Calculations on a neutral Co monovacancy (V_Co) (site 2 of 2) in rhombohedral Fe4Co3Ni (space group R-3m, no. 166) (simulation box of 32 atoms) with r2SCAN yield a density of states within about 0.4 eV of the Fermi energy of 0.712 states/eV per atom, a spin polarisation of the electronic states near the Fermi level of -62.79 %, a net μ_spin per cell of 72.27 Bohr magnetons and a max. atomic spin moment m_s of 3.175 Bohr magnetons.
Calculations on tetragonal LaCoNiAs2 (space group I-4m2, no. 119) (ε_[001] = -3%, uniaxial) with PBEsol yield a frequency of the lowest Γ-point optical mode (negative values denote imaginary frequencies) of -33.52 cm-1.
Calculations on orthorhombic Na2CuAs (space group Cmcm, no. 63) with r2SCAN yield a bulk modulus of 34 GPa.
Calculations on orthorhombic La3TiO6 (space group Cmc2_1, no. 36) with HSE06 yield a theoretical bandgap of 1.76 eV.
With r2SCAN+rVV10 and r2SCAN, we obtain for monoclinic TlTbP2Se6 (space group P2_1, no. 4) (remark: signs depend on the cell's orientation) a piezoelectric charge constant (d14) of 4.1 pC/N, a piezoelectric charge constant (d16) of -4.3 pC/N, a piezoelectric charge constant (d21) of -1.2 pC/N, a piezoelectric charge constant (d22) of -1.9 pC/N, a piezoelectric charge constant (d23) of 0.6 pC/N and a piezoelectric charge constant (d25) of 6.5 pC/N.
With r2SCAN, we obtain for tetragonal Ca2Pt7AlAs3 (space group I-4m2, no. 119) a 3d-projected local density of states at the Fermi level per eV per calcium atom of 0.13, a 5d-projected local density of states at the Fermi level per eV per platinum atom of 0.33, a 3p-projected local density of states at the Fermi level per eV per aluminum atom of 0.078, a 4s-projected local density of states at the Fermi level per eV per arsenic atom of 0.025 and a 4p-projected local density of states at the Fermi level per eV per arsenic atom of 0.33.
With PBEsol, we obtain for YGa2AlN4 (space group I-4) (remark: without LO-TO splitting) a highest optical phonon frequency at Γ of 641 cm-1.
With r2SCAN, we obtain for tetragonal Ti2AuZn2 (space group P4/mbm, no. 127) a formation enthalpy of -0.26 eV/atom.
With r2SCAN, we obtain for melilite-type Ca2MgSi2O7 a Kurtz–Perry effective second-harmonic generation coefficient d_KP of 0.06 pm/V, a maximum SHG coefficient d for parallel pump and harmonic polarizations of 0.08 pm/V and a Miller coefficient of 0.011 pm/V.
Calculations on orthorhombic Ba2TiTaO6 (space group Immm, no. 71) with r2SCAN+U yield an effective mass of electrons of 0.66 m₀.
Calculations on tetragonal LaPd5Ag2 (space group I4/mmm, no. 139) with r2SCAN yield a density of electronic states at ε_F of 0.23 per eV per atom.
Calculations on A15 Ti3Ir (space group Pm-3n, no. 223) with vdW-DF-cx yield a formation enthalpy of -0.58 eV/atom.
Calculations on orthorhombic La4CoSnBi (space group Cmcm, no. 63) with r2SCAN yield a tin 5s occupation number per atom of 1.4, a centre of gravity of the occupied Sn 5s states with respect to the Fermi energy of -6.81 eV, a tin 5p occupation number per atom of 3.2, a centre of gravity of the occupied Sn 5p states with respect to the Fermi energy of -1.39 eV, a bismuth 6s occupation number per atom of 1.6 and a centre of gravity of the occupied Bi 6s states with respect to the Fermi energy of -10.79 eV.
With r2SCAN, we obtain for tetragonal YAgBi2 (space group P4/nmm, no. 129) a theoretical bandgap of 0.00 eV.
Calculations on Tl2Zr(PO4)2 (space group P-3) with r2SCAN yield a formation enthalpy of -2.47 eV/atom.
With r2SCAN, we obtain for hexagonal NiPt2PbSb2 (space group P6_3/mmc, no. 194) an atomic volume of 20.1 Å^3/atom.
Calculations on Ca2IrGe2 (space group C2/m) with r2SCAN yield an iridium 5d occupation number per atom of 8.3, a centre of gravity of the occupied Ir 5d states with respect to the Fermi energy of -2.77 eV, a germanium 4s occupation number per atom of 1.6, a centre of gravity of the occupied Ge 4s states with respect to the Fermi energy of -8.64 eV, a germanium 4p occupation number per atom of 3.4 and a centre of gravity of the occupied Ge 4p states with respect to the Fermi energy of -2.71 eV.
With r2SCAN with HSE06 band edges, we obtain for the a-Al2O3–MoSi3 interface (remark: a learned potential made the glass; doubtful) a hole Schottky barrier of 4.226 eV.
Calculations on ZnHfN2 (space group I-42d) (+0.8% biaxial strain in the (001) plane) with r2SCAN (remark: without LO-TO splitting) yield a highest optical phonon frequency at Γ of 748 cm-1.
With r2SCAN, we obtain for orthorhombic BaCaBiSbO6 (space group P222, no. 16) a Bader partial charge averaged over Ba sites of 1.59 e, a Bader partial charge averaged over Ca sites of 1.64 e, a Bader partial charge averaged over Bi sites of 1.96 e, a Bader partial charge averaged over Sb sites of 3.01 e and a Bader partial charge averaged over O sites of -1.37 e.
With HSE06 with spin–orbit coupling, we obtain for hole carriers in monoclinic Nb2P4O15 (space group P2_1, no. 4) (remark: The holes are so heavy that they may hop rather than move in bands, which the calculation assumes) a Seebeck coefficient at 900 K and a carrier concentration of 1e+18 cm⁻³ of 856 μV K⁻¹, a Seebeck coefficient at 900 K and a carrier concentration of 1e+19 cm⁻³ of 658 μV K⁻¹, a Seebeck coefficient at 900 K and a carrier concentration of 1e+20 cm⁻³ of 460 μV K⁻¹ and a Seebeck coefficient at 900 K and a carrier concentration of 1e+21 cm⁻³ of 264 μV K⁻¹.
With r2SCAN, we obtain for a (10-11)-oriented surface of rhombohedral Zr5C4 (space group R-3m, no. 166) (terminated by Zr over C, Zr, C, Zr, Zr, C and C) a mean of the two principal surface stresses (tension positive) of 2.3 N/m.
With MACE-MPA-0 (machine-learned potential), we obtain for tetragonal MoAu2Ag (space group P4/mmm, no. 123) an atomic volume of 17.1 Å^3/atom.
With r2SCAN, we obtain for tetragonal ZnSb2O6 (space group P4_2/mnm, no. 136) (600 K) a lattice thermal conductivity κ_L of 8.8 W/(m K), a phonon thermal conductivity of the isotopically pure crystal of 8.9 W/(m K), a κ_L at 100 nm grain size of 6.2 W/(m K), a lattice thermal diffusivity of 2.6 mm²/s, a volumetric heat capacity at constant volume of 3.35 MJ/(m³ K) and a heat-capacity-weighted anharmonic linewidth-to-frequency ratio in percent of 2.5.
With r2SCAN, we obtain for a neutral H vacancy in gamma-VH2 (space group Fm-3m) (24-atom cell, V-rich) a defect formation energy of 0.05 eV.
With r2SCAN+rVV10, we obtain for cubic BeS(110) with a fcc Ag(111) overlayer a closest atomic contact across the interface of 2.62 Å and an interfacial dipole shift of 0.0602 eV.
Calculations on monoclinic KSn2I6 (space group C2/m, no. 12) with r2SCAN+rVV10 yield a bare conduction-electron plasma energy E_p of 2.57 eV, a lowest bare plasma energy over all polarisations of 0.14 eV, a lowest bulk plasmon energy of 2.16 eV, an onset of interband transitions of 1.44 eV, a width of the transparency window above the plasmon of 0.00 eV and a solar absorptance of an opaque sample of 72 %.
With LDA, we obtain for tetragonal RaAuTeF (space group P4/nmm, no. 129) a frequency of the lowest Γ-point optical mode (negative values denote imaginary frequencies) of -52.76 cm-1.
With r2SCAN, we obtain for monoclinic Sr2AsN2 (space group C2/m, no. 12) an atomic volume of 23.2 Å^3/atom.
With r2SCAN0, we obtain for orthorhombic Rb4Au4Se2TeS (space group Imm2, no. 44) (P = 6 GPa) a theoretical bandgap of 3.37 eV.
With r2SCAN, we obtain for pyrochlore Lu2Ru2O7 a principal component of the electric field gradient at the lutetium site of -26.0 ×10²¹ V/m², a Lu-site field-gradient asymmetry parameter of 0.07, an unsigned quadrupole coupling constant (QCC) of Lu of 2190 MHz, a highest NQR transition frequency for Lu of 469 MHz, a principal component of the electric field gradient at the ruthenium site of -14.8 ×10²¹ V/m² and a Ru-site field-gradient asymmetry parameter of 0.05.
With HSE06, we obtain for tetragonal Ru4CoAu4 (space group I4/mmm, no. 139) (remark: doubtful) an atomic volume of 15.5 Å^3/atom.